As₂S₅ (P2₁/c) was studied in evGW0 from r²SCAN, where its Eg^dir (evGW₀) equals 3.72 eV.